Task: estimate the PET-OMat, harmonic, on a structure that the potential relaxed and DFT didn't result for Fe3Ru3Ag (Pmm2).
Answer: upper edge divided by lower edge of the lowest-frequency gap in the phonon spectrum computed with a machine-learning force field (1 without a gap) 1, vibrational zero-point energy calculated with a machine learning force field 34.7 meV atom⁻¹ and harmonic lattice entropy at 298 K from ML force field phonons 211.4 J/(mol K)

Q: What does r2SCAN meta-GGA give for TiNbVW (F-43m, cubic)?
A: The hull distance is 73 meV atom⁻¹, the cohesive energy E_c is 5.93 eV per atom, the density of states at the Fermi level is 0.87 per eV per atom, the unenhanced Sommerfeld coefficient γ is 8.20 mJ/(mol K²), the D_calc is 9.60 g/cm^3 and the formation energy E_f calculated with spin–orbit coupling (SOC) is 0.018 eV per atom.

Task: estimate the r2SCAN+rVV10 result for amorphous Al–Zr–O–N (32.3 at.% Al, 10.2 at.% Zr, 34.5 at.% O and 23 at.% N) (remark: a learned potential made the glass).
Answer: S_vib(300 K) 1.71 k_B per atom and zero point energy E_ZP 86.2 meV atom⁻¹

Task: estimate the r2SCAN meta-GGA result for Sc2OsIr (Fm-3m).
Answer: hull distance 15 meV atom⁻¹, cohesive energy E_c 6.60 eV per atom, density of states at the Fermi level 0.47 per eV per atom, unenhanced Sommerfeld coefficient γ 4.40 mJ/(mol K²), D_calc 11.92 g/cm^3 and formation energy E_f calculated with spin–orbit coupling (SOC) -0.752 eV per atom

Task: estimate the r2SCAN meta-GGA result for Pt5Cu2Ge (Pbam, orthorhombic).
Answer: hull distance 11 meV atom⁻¹, cohesive energy E_c 5.26 eV per atom, density of states at the Fermi level 0.65 per eV per atom, unenhanced Sommerfeld coefficient γ 12.32 mJ/(mol K²), D_calc 17.07 g/cm^3 and formation energy E_f calculated with spin–orbit coupling (SOC) -0.228 eV per atom

Task: estimate the r2SCAN meta-GGA result for MnRhPtCu (Pmmm, orthorhombic).
Answer: hull distance 55 meV atom⁻¹, cohesive energy E_c 4.89 eV per atom, density of states at the Fermi level 0.68 per eV per atom, unenhanced Sommerfeld coefficient γ 6.44 mJ/(mol K²), D_calc 12.66 g/cm^3 and formation energy E_f calculated with spin–orbit coupling (SOC) -0.326 eV per atom

Q: What does DFT (PBEsol) give for CaInN (P4/nmm, tetragonal)?
A: The entropy (298.15 K) is 86.85 J/(mol K).

Q: What does r2SCAN meta-GGA give for Mg2Zr7 (P-31m, trigonal)?
A: The hull distance is 109 meV atom⁻¹, the cohesive energy E_c is 4.71 eV per atom, the density of states at the Fermi level is 0.88 per eV per atom, the unenhanced Sommerfeld coefficient γ is 18.81 mJ/(mol K²) and the D_calc is 5.41 g/cm^3.

Task: estimate the r2SCAN meta-GGA result for alunite (KAl3(SO4)2(OH)6).
Answer: heat capacity C_v at 50 K 34 J/(mol K), heat capacity C_v at 100 K 114 J/(mol K), heat capacity C_v at 200 K 260 J/(mol K), heat capacity C_v at 298 K 361 J/(mol K), heat capacity C_v at 600 K 504 J/(mol K) and heat capacity C_v at 1000 K 567 J/(mol K)
Experiment gives KAl3(SO4)2(OH)6 (R-3m) a heat capacity of 745.17 J/(mol K) for K2Al6(OH)12(SO4)4 (alunite, 298.15 K).

Task: estimate the r2SCAN meta-GGA result for Y3Rh7Ge4 (C2/m, monoclinic).
Answer: hull distance 0.0 meV atom⁻¹, cohesive energy E_c 5.63 eV per atom, density of states at the Fermi level 0.40 per eV per atom, unenhanced Sommerfeld coefficient γ 13.2 mJ/(mol K²) and D_calc 9.00 g/cm^3

Task: estimate the r2SCAN+U result for FeTiSbO6 (P4_2nm, tetragonal).
Answer: heat capacity C_v at 50 K 14.4 J/(mol K), heat capacity C_v at 100 K 54.9 J/(mol K), heat capacity C_v at 200 K 125.1 J/(mol K), heat capacity C_v at 298 K 164.7 J/(mol K), heat capacity C_v at 600 K 206.1 J/(mol K) and heat capacity C_v at 1000 K 217.8 J/(mol K)

Q: What does r2SCAN meta-GGA give for Sr2Pd3Si (R-3m)?
A: The hull distance is 57 meV atom⁻¹, the cohesive energy E_c is 4.11 eV per atom, the density of states at the Fermi level is 0.41 per eV per atom, the unenhanced Sommerfeld coefficient γ is 5.82 mJ/(mol K²) and the D_calc is 7.29 g/cm^3.